We ran r²SCAN on monoclinic HfVS2Se2 in #10 (remark: another spin order may be lower) and found that its magnetic moment is 1.08 μB per formula unit.
We ran r2SCAN+U on Fe2O3(OH) in C2/m (remark: the magnetic order is undecided) and found that its magnetic moment is 4.00 μB per formula unit.
When tetragonal Cu3In in #139 is calculated with r2SCAN+rVV10, the magnetic moment is 0.00 μB per formula unit.
When L12 FePd3 is calculated with r²SCAN, the magnetic moment is 4.43 μB per formula unit.